Ti5NbC3 [P31m] was studied in TPSS (remark: doubtful: it includes the strain energy of another functional's geometry), where its formation energy per atom equals -0.66 eV per atom.
Within r2SCAN meta-GGA, Ta3Co3C [Fd-3m] is found to have an EFG V_zz (Ta) of -25.7 ×10²¹ V/m², an asymmetry parameter of the electric field gradient at Ta of 0.22, an absolute value of the nuclear quadrupole coupling constant of tantalum of 1973 MHz, a highest pure quadrupole resonance frequency of tantalum of 421 MHz, an EFG V_zz (C) of -0.24 ×10²¹ V/m² and an asymmetry parameter of the electric field gradient at C of 0.00.
Within HSE06 + spin-orbit coupling, conduction electrons in Bi2O3 [Pbcn] is found to have a S (600 K, doping 1e+18 cm⁻³) of -520 μV K⁻¹, a S (600 K, doping 1e+19 cm⁻³) of -324 μV K⁻¹, a S (600 K, doping 1e+20 cm⁻³) of -143 μV K⁻¹ and a S (600 K, doping 1e+21 cm⁻³) of -39 μV K⁻¹.
Within r²SCAN+rVV10, Rb2LaNpS4 [P2/m] is found to have a valence-band separation E_v1 − E_v2 within the VBM spin channel of 0.25 eV.
Mg2GeO4 [Pnma] was studied in r2SCAN meta-GGA, where its specific heat (300 K) equals 0.694 kJ/(kg K).
Ag2MgGeO4 [I-4] was studied in r²SCAN + spin-orbit coupling (remark: The undoped crystal's own electrons and holes change the coefficient by 10 μV/K or more up to 10¹⁸ per cm³ at 600 K and up to 10²⁰ at 900 K, and the second set's often at heavier doping and lower temperature too. Those values, of which some even have their sign reversed, hang on the gap, and on giving electrons and holes the same relaxation time. r2SCAN usually makes a gap too narrow. HSE06 gives these bands a gap of 1.93 eV), where its intrinsic thermopower at 600 K with a scattering rate proportional to the density of states equals -586 μV K⁻¹ and its intrinsic thermopower at 900 K with a scattering rate proportional to the density of states equals -373 μV K⁻¹.
KSc5Se8 [C2/m] was studied in r²SCAN+rVV10, where its electron effective mass m_n* (density of states) equals 2.5 m_e, its effective conduction band density of states (300 K) equals 9.7e+19 cm^-3, its energy distance from the lowest conduction band to the next equals 0.23 eV, its m_h* equals 0.55 m_e, its hole density-of-states effective mass equals 0.74 m_e and its effective density of states in the valence band at 300 K equals 1.6e+19 cm^-3.
Within r²SCAN + spin-orbit coupling, free holes in BaSb [P-62m] (remark: The undoped crystal's own electrons and holes change the coefficient by 10 μV/K or more up to 10¹⁹ per cm³ at 600 K and up to 10²⁰ at 900 K, and the second set's often at heavier doping and lower temperature too. Those values, of which some even have their sign reversed, hang on the gap, and on giving electrons and holes the same relaxation time. r2SCAN usually makes a gap too narrow. HSE06 gives these bands a gap of 0.50 eV) is found to have a highest power factor normalised by the relaxation time at 300 K of 3.1 ×10¹⁰ W/(m K² s), a highest power factor normalised by the relaxation time at 600 K of 7.3 ×10¹⁰ W/(m K² s) and a highest power factor normalised by the relaxation time at 900 K of 10 ×10¹⁰ W/(m K² s).
Within r2SCAN meta-GGA, Sr2PtGa4Sn2 [I4/mmm] is found to have a tin 5s occupation number per atom of 1.4, a normalized first moment of the occupied Sn 5s projected density of states about E_F of -7.59 eV, a tin 5p occupation number per atom of 2.8 and a normalized first moment of the occupied Sn 5p projected density of states about E_F of -3.31 eV.
Conduction electrons in NZP-type CdZr4(PO4)6 was studied in HSE06 + spin-orbit coupling (remark: The electrons are so heavy that they may hop rather than move in bands, which the calculation assumes), where its highest power factor normalised by the relaxation time at 300 K equals 0.69 ×10¹⁰ W/(m K² s), its highest power factor normalised by the relaxation time at 600 K equals 0.38 ×10¹⁰ W/(m K² s) and its highest power factor normalised by the relaxation time at 900 K equals 0.48 ×10¹⁰ W/(m K² s).
Within r2SCAN meta-GGA, warwickite-type MgScO(BO3) is found to have a ν of the strongest IR band of 1220 1/cm, an IR intensity of the most intense mode of 1131 km/mol, a total integrated IR intensity of 5863 km/mol and a highest infrared-active longitudinal optical mode frequency of 1428 1/cm.
Within r2SCAN meta-GGA, Zr3Pd4In2 [P-3m1] is found to have an indium 5p occupation number per atom of 2.5 and a normalized first moment of the occupied In 5p projected density of states about E_F of -2.83 eV.